DFT-r2SCAN run on YSc₄Al₅ (P4/mmm) finished: electric field gradient Vzz at Y = -1.56 ×10²¹ V/m², η of the EFG at Y = 0.00
DFT-r2SCAN run on FeB-type MnB, (210) facet finished: O adsorption energy (r2SCAN) = -1.013 eV
DFT-r2SCAN run on La₅Mg₄Zn₄ (I4/m) finished: enthalpy of formation = -0.23 eV atom⁻¹
DFT-HSE06 run on YRuO₃ (Pnma), (100) facet, film 5.8 angstroms in thickness finished: highest spin moment of any atom = 0.666 μB
r2SCAN+rVV10 run on CsSc₁₀Te₁₂ (P2/m) finished: surface energy γ of the lowest-energy face in its most stable termination = 0.23 J m⁻², work function of the most stable termination of the lowest-energy surface = 1.17 eV
DFT-r2SCAN run on Hf3TiCN3 (P4mm) finished: enthalpy of formation = -1.72 eV atom⁻¹
DFT-HSE06 run on CaLa₅S₈ (I-4) finished: lowest zone-center optical phonon frequency (negative if imaginary) = 62.68 cm^-1
r2SCAN + spin-orbit coupling run on In2O(PO4) (P-1) finished: hole-band spin splitting = 0.00 meV, k-linear spin-splitting coefficient of the valence band = 0.00 eV Å, spin splitting of the conduction band = 0.00 meV, conduction-band spin-splitting coefficient α = 0.00 eV Å
DFT-r2SCAN run on Cr₅Al₈ (R3m) finished: ρλ along the worst axis = 58.2 ×10⁻¹⁶ Ω m², spin polarization of the current = -54 %
DFT-r2SCAN run on monoclinic CuNb₂O₆, 300 K finished: median mean free path (MFP) of heat-conducting phonons = 24 nm, κ-weighted median phonon speed = 2.7 km/s, median lifetime of heat-carrying phonons = 8.4 ps
DFT-r2SCAN run on Ba3Cu2In9 (Immm) finished: mean Ba Bader volume = 27.9 Å³, mean Cu Bader volume = 20.8 Å³, mean In Bader volume = 28.8 Å³
r2SCAN+rVV10 shifted to the HSE06 gap run on Rb₂LiLuBr₆ (Fm-3m) finished: RI (long-wavelength limit) = 1.79, optical dielectric constant = 3.21, refractive index at a wavelength of 589 nm = 1.83, Abbe no. = 33, E_onset (direct absorption, α = 1/μm) = 5.73 eV, computed absorption threshold measured from the band-gap energy = 0.17 eV